Simulation summary

r2SCAN with HSE06 band edges run on Ti5Ge3–O-terminated diamond(111) interface (remark: this method failed its lab check) finished: Schottky barrier to the conduction band = 3.19 eV, Schottky barrier to the valence band = 2.10 eV
HSE06 with spin–orbit coupling run on BaMgO5Y2 (No. 71), free holes finished: S (300 K, doping 1e+18 cm⁻³) = 745 uV/K, S (300 K, doping 1e+19 cm⁻³) = 546 uV/K, S (300 K, doping 1e+20 cm⁻³) = 348 uV/K, S (300 K, doping 1e+21 cm⁻³) = 152 uV/K
DFT-r2SCAN run on AlO6Sc3 (No. 148) finished: elongation ratio of the Wulff shape = 1, Wulff shape flatness = 1.006, energy of formation of a 5 nm nanocrystal = -3.584 eV/atom
r2SCAN+rVV10 run on C22H12F8N6NiO2 (No. 2) finished: N–H nearest-neighbor distance = 1.02 Å, C–H nearest-neighbor distance = 1.09 Å, C–O nearest-neighbor distance = 1.22 Å, C–N nearest-neighbor distance = 1.29 Å, C–F nearest-neighbor distance = 1.33 Å, shortest C–C bond length = 1.38 Å
r2SCAN with HSE06 band edges run on AgBaFS (No. 129), F interstitial (remark: further charges may be stable) finished: number of singly occupied orbitals in the 0 charge state = 1, number of singly occupied orbitals in the -1 charge state = 0.00
DFT-r2SCAN run on Ga2GeTe (No. 122) finished: computed band gap = 0.7 eV
r2SCAN with spin–orbit coupling run on BaSe2 (No. 15) finished: r2SCAN band gap with spin-orbit coupling = 1.00 eV
DFT-r2SCAN run on Pd2AsTe (P21/c) finished: computed band gap = 0.0 eV
r2SCAN+U+rVV10 and HSE06 run on F8In2Mn3 (No. 12) finished: static dielectric constant = 8
r2SCAN+rVV10 run on hexagonal B2Mg, shear strain of +1.5% between the [1-100] and [11-20] directions finished: average DOS within approximately ±0.2 eV of the Fermi level = 0.219 states/eV per atom, ⟨v_F⟩ = 8.718 10⁵ m/s, strain energy E_s = 1.272 meV/atom, stress in shear = 2.899 GPa
DFT-r2SCAN run on Rh6Sc5Zr (No. 65) finished: absorption cross section per unit volume of a small sphere in water from 400 to 700 nm = 20 μm²/μm³, absorption cross section per unit volume of a small sphere in water from 700 to 1350 nm = 6.6 μm²/μm³
DFT-PBEsol run on B2Rh5Sc2V (No. 127), Mo-for-vanadium substitution, 1 in every 4 substituted finished: substitution energy = 1.2 eV